## MgAg2Al (space group Fm-3m)
r2SCAN results
E_hull: 0.0 meV atom⁻¹
E_coh per atom: 2.92 eV per atom
DOS at the Fermi level: 0.20 per eV per atom
band value of the electronic specific heat coefficient: 1.84 mJ/(mol K²)
density: 6.58 g/cm3

## Rb2Cu2CrTe4 (space group C2/m)
r²SCAN+rVV10 results
E_hull: 2 meV atom⁻¹
E_coh per atom: 3.26 eV per atom
DOS at the Fermi level: 0.28 per eV per atom
band value of the electronic specific heat coefficient: 5.94 mJ/(mol K²)
density: 5.67 g/cm3
E_form (SOC): -0.627 eV per atom

## Mg3TiPt12 (space group P4/mmm)
r2SCAN results
E_hull: 3 meV atom⁻¹
E_coh per atom: 5.60 eV per atom
DOS at the Fermi level: 0.76 per eV per atom
band value of the electronic specific heat coefficient: 28.8 mJ/(mol K²)
density: 16.91 g/cm3
E_form (SOC): -0.694 eV per atom

## Ca2Ag3Sn (space group Fmmm)
r2SCAN results
E_hull: 67 meV atom⁻¹
E_coh per atom: 3.03 eV per atom
DOS at the Fermi level: 0.32 per eV per atom
band value of the electronic specific heat coefficient: 4.50 mJ/(mol K²)
density: 5.98 g/cm3
E_form (SOC): -0.358 eV per atom

## Hf₆ZnIn₅ (space group Cmmm)
r2SCAN results
E_hull: 23 meV atom⁻¹
E_coh per atom: 4.54 eV per atom
DOS at the Fermi level: 0.60 per eV per atom
band value of the electronic specific heat coefficient: 17.0 mJ/(mol K²)
density: 11.4 g/cm3
E_form (SOC): -0.239 eV per atom

## NiAl₁₂ (space group Im-3)
r2SCAN results
E_hull: 85 meV atom⁻¹
E_coh per atom: 3.71 eV per atom
DOS at the Fermi level: 0.43 per eV per atom
band value of the electronic specific heat coefficient: 13.1 mJ/(mol K²)
density: 3.08 g/cm3

## YRhSn (space group P-62m)
r2SCAN results
E_hull: 0.0 meV atom⁻¹
E_coh per atom: 5.23 eV per atom
DOS at the Fermi level: 0.59 per eV per atom
band value of the electronic specific heat coefficient: 4.17 mJ/(mol K²)
density: 8.21 g/cm3
E_form (SOC): -0.950 eV per atom

## NiRhP (space group P-62m)
r2SCAN results
E_hull: 71 meV atom⁻¹
E_coh per atom: 5.13 eV per atom
DOS at the Fermi level: 0.42 per eV per atom
band value of the electronic specific heat coefficient: 2.97 mJ/(mol K²)
density: 9.01 g/cm3

## Zr₂CuAl₄ (space group Cmcm)
r2SCAN results
E_hull: 57 meV atom⁻¹
E_coh per atom: 4.74 eV per atom
DOS at the Fermi level: 0.46 per eV per atom
band value of the electronic specific heat coefficient: 7.70 mJ/(mol K²)
density: 4.91 g/cm3

## LaCoPd₂Ga₄ (space group R-3m)
r2SCAN results
E_hull: 92 meV atom⁻¹
E_coh per atom: 4.11 eV per atom
DOS at the Fermi level: 0.41 per eV per atom
band value of the electronic specific heat coefficient: 7.68 mJ/(mol K²)
density: 8.22 g/cm3

## CuSc4N3 (space group P63/mmc)
r2SCAN results
E_hull: 99 meV atom⁻¹
E_coh per atom: 5.90 eV per atom
DOS at the Fermi level: 0.24 per eV per atom
band value of the electronic specific heat coefficient: 4.48 mJ/(mol K²)
density: 4.52 g/cm3

## HfRh₂ (space group Pnma)
r2SCAN results
E_hull: 19 meV atom⁻¹
E_coh per atom: 6.62 eV per atom
DOS at the Fermi level: 0.55 per eV per atom
band value of the electronic specific heat coefficient: 3.93 mJ/(mol K²)
density: 13.45 g/cm3
E_form (SOC): -0.874 eV per atom

## La₂Y₂Au₃ (space group I2₁3)
r2SCAN results
E_hull: 87 meV atom⁻¹
E_coh per atom: 4.50 eV per atom
DOS at the Fermi level: 0.99 per eV per atom
band value of the electronic specific heat coefficient: 16.38 mJ/(mol K²)
density: 9.18 g/cm3
E_form (SOC): -0.768 eV per atom

## Pd₆PtGe₂ (space group R-3m)
r2SCAN results
E_hull: 74 meV atom⁻¹
E_coh per atom: 4.54 eV per atom
DOS at the Fermi level: 0.41 per eV per atom
band value of the electronic specific heat coefficient: 8.73 mJ/(mol K²)
density: 11.71 g/cm3
E_form (SOC): -0.311 eV per atom

## VIr3 (space group Pmmn)
r2SCAN results
E_hull: 57 meV atom⁻¹
E_coh per atom: 7.01 eV per atom
DOS at the Fermi level: 0.58 per eV per atom
band value of the electronic specific heat coefficient: 5.48 mJ/(mol K²)
density: 18.88 g/cm3
E_form (SOC): -0.498 eV per atom

## Ag2Au3Sn2 (space group P-1)
r2SCAN results
E_hull: 104 meV atom⁻¹
E_coh per atom: 3.22 eV per atom
DOS at the Fermi level: 0.29 per eV per atom
band value of the electronic specific heat coefficient: 4.83 mJ/(mol K²)
density: 12.34 g/cm3
E_form (SOC): 0.004 eV per atom

## KLiI₂Br₆ (space group P1)
r²SCAN+rVV10 results
E_hull: 74 meV atom⁻¹
E_coh per atom: 2.15 eV per atom
DOS at the Fermi level: 0.10 per eV per atom
band value of the electronic specific heat coefficient: 2.4 mJ/(mol K²)
density: 3.83 g/cm3
E_form (SOC): -0.719 eV per atom

## RbYbInSe3 (space group Cmcm)
r²SCAN+rVV10 results
E_hull: 65 meV atom⁻¹
E_coh per atom: 3.76 eV per atom
DOS at the Fermi level: 0.53 per eV per atom
band value of the electronic specific heat coefficient: 7.56 mJ/(mol K²)
density: 5.54 g/cm3
E_form (SOC): -1.446 eV per atom

## Ag₃GeF₆ (space group Pnnm)
r2SCAN results
E_hull: 97 meV atom⁻¹
E_coh per atom: 3.53 eV per atom
DOS at the Fermi level: 0.20 per eV per atom
band value of the electronic specific heat coefficient: 4.7 mJ/(mol K²)
density: 6.18 g/cm3

## Mn₂Rh₅SiB₂ (space group P4/mbm)
r2SCAN results
E_hull: 0.0 meV atom⁻¹
E_coh per atom: 5.73 eV per atom
DOS at the Fermi level: 0.19 per eV per atom
band value of the electronic specific heat coefficient: 4.4 mJ/(mol K²)
density: 9.17 g/cm3

## Sr₅La₅CuNi₄O₂₀ (space group P1)
r²SCAN+U results
E_hull: 2 meV atom⁻¹
DOS at the Fermi level: 0.016 per eV per atom
band value of the electronic specific heat coefficient: 1.4 mJ/(mol K²)
density: 6.37 g/cm3

## MgZr₂Al (space group P4/mmm)
r2SCAN results
E_hull: 95 meV atom⁻¹
E_coh per atom: 4.38 eV per atom
DOS at the Fermi level: 0.89 per eV per atom
band value of the electronic specific heat coefficient: 8.40 mJ/(mol K²)
density: 4.74 g/cm3

## Ni₄AuZn₃ (space group Pmma)
r2SCAN results
E_hull: 45 meV atom⁻¹
E_coh per atom: 3.46 eV per atom
DOS at the Fermi level: 0.45 per eV per atom
band value of the electronic specific heat coefficient: 8.56 mJ/(mol K²)
density: 10.65 g/cm3
E_form (SOC): -0.158 eV per atom

## BaCaBi₃ (space group Pnna)
r²SCAN+rVV10 results
E_hull: 12 meV atom⁻¹
E_coh per atom: 3.27 eV per atom
DOS at the Fermi level: 0.24 per eV per atom
band value of the electronic specific heat coefficient: 2.85 mJ/(mol K²)
density: 7.66 g/cm3
E_form (SOC): -0.847 eV per atom

## Fe₃Co (space group Cmcm)
r2SCAN results
E_hull: 6 meV atom⁻¹
E_coh per atom: 4.81 eV per atom
DOS at the Fermi level: 0.30 per eV per atom
band value of the electronic specific heat coefficient: 2.84 mJ/(mol K²)
density: 8.21 g/cm3

## Sc₂IrAl (space group P4/mmm)
r2SCAN results
E_hull: 80 meV atom⁻¹
E_coh per atom: 5.50 eV per atom
DOS at the Fermi level: 0.51 per eV per atom
band value of the electronic specific heat coefficient: 4.84 mJ/(mol K²)
density: 7.18 g/cm3
E_form (SOC): -0.794 eV per atom

## Ca₂Pd₃PtSn₄ (space group P-4m2)
r2SCAN results
E_hull: 39 meV atom⁻¹
E_coh per atom: 4.23 eV per atom
DOS at the Fermi level: 0.41 per eV per atom
band value of the electronic specific heat coefficient: 9.8 mJ/(mol K²)
density: 7.96 g/cm3
E_form (SOC): -0.704 eV per atom

## Zn3Al2 (space group Fddd)
r2SCAN results
E_hull: 65 meV atom⁻¹
E_coh per atom: 2.25 eV per atom
DOS at the Fermi level: 0.25 per eV per atom
band value of the electronic specific heat coefficient: 2.95 mJ/(mol K²)
density: 5.37 g/cm3

## Ti₄Mn₃Al (space group P4/mmm)
r2SCAN results
E_hull: 24 meV atom⁻¹
E_coh per atom: 4.22 eV per atom
DOS at the Fermi level: 0.52 per eV per atom
band value of the electronic specific heat coefficient: 9.68 mJ/(mol K²)
density: 5.59 g/cm3

## Ti₃Ir₂CuGa₂Al (space group Amm2)
r2SCAN results
E_hull: 6 meV atom⁻¹
E_coh per atom: 5.34 eV per atom
DOS at the Fermi level: 0.23 per eV per atom
band value of the electronic specific heat coefficient: 4.86 mJ/(mol K²)
density: 9.48 g/cm3
E_form (SOC): -0.732 eV per atom

## ScMg₂Pt (space group Cmcm)
r2SCAN results
E_hull: 19 meV atom⁻¹
E_coh per atom: 3.98 eV per atom
DOS at the Fermi level: 0.50 per eV per atom
band value of the electronic specific heat coefficient: 4.72 mJ/(mol K²)
density: 6.00 g/cm3
E_form (SOC): -0.685 eV per atom

## La₃Pd₂Al₉ (space group Immm)
r2SCAN results
E_hull: 45 meV atom⁻¹
E_coh per atom: 4.37 eV per atom
DOS at the Fermi level: 0.33 per eV per atom
band value of the electronic specific heat coefficient: 11.1 mJ/(mol K²)
density: 5.07 g/cm3